DFT results

Within DFT (r2SCAN), CaAgAs (P-62m) is found to have a volume of the conventional unit cell of 191.7 Å³ and a number of formula units Z of 3.
Hf3Pb intermetallic (Pm-3m) was studied in DFT (r2SCAN), where its volume of the unit cell equals 88.50 Å³ and its number of formula units Z equals 1.
TaMoS3Se (P3m1) was studied in r2SCAN+D3(BJ), where its volume of the conventional unit cell equals 115.7 Å³, its number of atoms in the cell equals 6 and its volume per atom equals 19.28 Å³.
W2LaSi2C (P4/mmm) was studied in MS1, where its unit cell volume (6 atoms) equals 97.24 Å³ and its volume per atom equals 16.21 Å³.
the tin silicide Sn7Si3 (R3m) was studied in DFT-PBEsol, where its cell volume (hexagonal axes) equals 899.8 Å³, its number of formula units Z equals 3 and its volume per atom equals 29.99 Å³.
marcasite-type RuAs2 (Pnnm) was studied in WC, where its unit cell volume (Z = 2) equals 101.8 Å³ and its volume per atom equals 16.97 Å³.
the magnesium manganese nitride Mg3Mn2N4 (I4/mmm) was studied in DFT (r2SCAN), where its cell volume V equals 189.9 Å³ and its number of atoms in the cell equals 18.
Ti4AlGeC2 (P-6m2) was studied in hybrid DFT (HSE06), where its cell volume equals 107.3 Å³ and its number of formula units Z equals 1.
Within DFT-PBEsol, the palladium nickel silicide PdNiSi2 (Pmc2_1) is found to have a volume of the conventional unit cell of 105.4 Å³ and a number of formula units Z of 2.
TaRuNiAl intermetallic (P4mm) was studied in DFT-PBEsol, where its volume of the unit cell (4 atoms) equals 55.03 Å³.
HgPb3SeTe3 (Amm2) was studied in DFT-PBEsol, where its unit-cell volume (16 atoms) equals 509.0 Å³ and its volume per atom equals 31.81 Å³.
Ag3Cu2NiAl2 intermetallic (Amm2) was studied in PET-OMat-S (machine-learned potential), where its cell volume equals 233.8 Å³ and its number of formula units Z equals 2.
V2Ir3Mg intermetallic (P4/mmm) was studied in DFT-PBEsol, where its unit cell volume equals 83.93 Å³, its number of formula units Z equals 1 and its volume per atom equals 13.99 Å³.
Within r2SCAN-L, the cobalt titanium silicide Co6TiSi4 (P-6m2) is found to have a cell volume V of 126.5 Å³ and a number of atoms in the cell of 11.
Within SevenNet-l3i5 (machine-learned potential), MnCo7 intermetallic (P-6m2) is found to have a conventional cell volume (Z = 1) of 83.20 Å³ and a volume per atom of 10.40 Å³.
Mg2IrCu3 intermetallic (R-3m) was studied in DFT (r2SCAN), where its volume of the unit cell (hexagonal axes, Z = 3) equals 260.3 Å³.